First-principles data

With PBE, we obtain for orthorhombic Rb2Au3 in Immm a cell volume of 305.0 Å³ and a number of atoms in the cell of 10.
With r²SCAN, we obtain for CsSr4YAs4 in P2/m a unit cell volume of 2926 Å³ and a number of atoms in the cell of 80.
With PBEsol, we obtain for monoclinic Tl2Te3 (dithallium tritelluride) in C2/c a unit-cell volume (20 atoms) of 631.4 Å³.
Calculations on monoclinic SrSbF5 in P21/c with r²SCAN yield a unit cell volume of 459.8 Å³, a number of formula units Z of 4 and a volume per atom of 16.42 Å³.
With AM05, we obtain for Tl2ZnCl4 in P21 a conventional cell volume of 400.2 Å³ and a number of formula units Z of 2.
Calculations on tetragonal CoNi4Zn2Al3 in P4/mmm with r²SCAN yield a unit cell volume of 116.0 Å³ and a number of formula units Z of 1.
With rev-vdW-DF2, we obtain for TiMoTe4 in P-6m2 a unit cell volume of 156.4 Å³ and a number of atoms in the cell of 6.
Calculations on LiBH4 in Pnma with r²SCAN yield a volume of the conventional unit cell (24 atoms) of 205.7 Å³.
With r²SCAN, we obtain for hexagonal PaNi5 in P6/mmm a unit cell volume (Z = 1) of 78.42 Å³ and a volume per atom of 13.07 Å³.
With r²SCAN, we obtain for cubic YScPdCu in F-43m a unit cell volume (Z = 4) of 309.7 Å³.
Calculations on BaCa2Ag3O6 in C2/m with r²SCAN yield a unit cell volume of 350.1 Å³ and a number of atoms in the cell of 24.
Calculations on orthorhombic CaRhBi in Pnma with PBEsol yield a unit cell volume of 270.1 Å³, a number of formula units Z of 4 and a volume per atom of 22.51 Å³.
With r²SCAN+rVV10, we obtain for monoclinic YNiAu in P21/c a conventional cell volume of 220.7 Å³ and a number of atoms in the cell of 12.
Calculations on monoclinic GaB5As6 in Cm with MACE-MPA-0 (machine-learned potential) yield a unit-cell volume (Z = 2) of 366.0 Å³ and a volume per atom of 15.25 Å³.
Calculations on monoclinic Be7Mn2O11 in P21 with HSE06 yield a conventional cell volume (Z = 2) of 310.4 Å³.
With HSE06+D3, we obtain for monoclinic C3IN in P21/m a unit cell volume (10 atoms) of 231.2 Å³.
Calculations on β-gallium mononitride with r²SCAN yield a volume of the conventional unit cell (8 atoms) of 91.51 Å³ and a volume per atom of 11.44 Å³.
Calculations on monoclinic GaAl3N3As in Pm with LDA yield a conventional cell volume (8 atoms) of 103.1 Å³.
Calculations on tetragonal Hg2SSe in I-42d with PBEsol yield a unit-cell volume of 432.5 Å³, a number of formula units Z of 4 and a volume per atom of 27.03 Å³.
With MACE-MPA-0 (machine-learned potential), we obtain for tetragonal Sr2TiSnO6 in P4mm a conventional cell volume (10 atoms) of 131.4 Å³.
Calculations on rhombohedral Li2ZrTeO6 in R3 with r²SCAN yield a unit cell volume (hexagonal axes) of 321.3 Å³ and a number of formula units Z of 3.
With r²SCAN+rVV10, we obtain for triclinic PbTiI6 in P-1 a cell volume V of 602.2 Å³ and a number of atoms in the cell of 16.
Calculations on Lu5BiTe4 in Immm with PBEsol yield a volume of the conventional unit cell of 536.8 Å³ and a number of atoms in the cell of 20.
Calculations on tetragonal Ni2Pd3 in P4/m with r²SCAN yield a cell volume V (10 atoms) of 133.7 Å³ and a volume per atom of 13.37 Å³.
With r²SCAN, we obtain for monoclinic Rb3KZn2Sn2 in Pm a cell volume of 308.3 Å³ and a number of formula units Z of 1.
With r²SCAN+U, we obtain for delafossite silver iron oxide in R-3m a unit-cell volume (hexagonal axes, 12 atoms) of 149.9 Å³ and a volume per atom of 12.49 Å³.
With LDA, we obtain for trigonal ordered AlTe0.25Se0.25S0.5 in P3m1 a cell volume V of 189.7 Å³, a number of atoms in the cell of 8 and a volume per atom of 23.72 Å³.
Calculations on tetragonal SnSi2 in I-4m2 with r²SCAN yield a unit cell volume (12 atoms) of 295.4 Å³.
Calculations on α-caesium lead triiodide in Pm-3m with SevenNet-0+D3(BJ) (machine-learned potential) yield a unit-cell volume (5 atoms) of 250.2 Å³ and a volume per atom of 50.04 Å³.
With r²SCAN, we obtain for LaBi2O4At in P4/mmm a unit cell volume (Z = 1) of 160.9 Å³ and a volume per atom of 20.11 Å³.
With r²SCAN+U+rVV10, we obtain for trigonal MnNbCl6 in P-31c a unit-cell volume (16 atoms) of 403.0 Å³.
Calculations on rhombohedral SbGaPAs in R3m with PBE yield a volume of the conventional unit cell (hexagonal axes) of 351.9 Å³ and a number of atoms in the cell of 12.